Calculated properties

formula & space group & theory & result \\
\hline
La3Ni8Sr & No. 160 & DFT (r2SCAN) & unit cell volume (hexagonal axes) 586.8 Å³; number of formula units Z 3 \\
GeSiTa & No. 153 & hybrid DFT (HSE06) & unit cell volume (Z = 3) 136.4 Å³ \\
zinc-blende SiGe & F-43m & PBE+SOC & unit cell volume 177.0 Å³; number of atoms in the cell 8 \\
rock-salt rubidium bromide & No. 225 & DFT-PBEsol & unit cell volume 321.1 Å³; number of formula units Z 4 \\
Pd2Ge & P63/mmc & DFT (r2SCAN) & unit cell volume 89.75 Å³; number of atoms in the cell 6; volume per atom 14.96 Å³ \\
CuNi5Sb2 & No. 166 & r2SCAN+rVV10 & unit cell volume (hexagonal axes, 24 atoms) 303.7 Å³ \\
TiWC & P3m1 & DFT-PBE & unit cell volume (Z = 1) 37.88 Å³; volume per atom 12.63 Å³ \\
BaGa3O5Sb & No. 74 & DFT (r2SCAN) & unit cell volume (Z = 4) 702.4 Å³ \\